compound  symmetry  experimental value  theory  result
As2O12S3  P21/c, #14  -  HSE06 hybrid DFT  high-frequency dielectric constant 2.77; index of refraction (n) 1.66; birefringence Δn 0.103; sub-gap reflectivity R 0.062; electronic polarizability 20.5 Å³ per formula unit
double perovskite GeLa2MgO6  -  -  r2SCAN meta-GGA  high-frequency dielectric constant 4.38; lowest zone-centre optical mode frequency 49 cm^-1; maximum phonon frequency ω_max at Γ (with NAC) 722 cm^-1
orthorhombic bismuth orthovanadate  -  refractive index 2.41 (pucherite, at 671 nm, least principal value)  r2SCAN meta-GGA  high-frequency dielectric constant 5.64; index of refraction (n) 2.37; birefringence Δn 0.081; sub-gap reflectivity R 0.166; electronic polarizability 11.6 Å³ per formula unit; largest ω_LO among the polar modes 901 cm^-1
Ag3Ga3Se8Si  P-4, #81  -  r²SCAN and r²SCAN+rVV10  high-frequency dielectric constant 7.08; ionic dielectric constant ε_ion 2.61; index of refraction (n) 2.66; birefringence Δn 0.039; sub-gap reflectivity R 0.206; electronic polarizability 59.3 Å³ per formula unit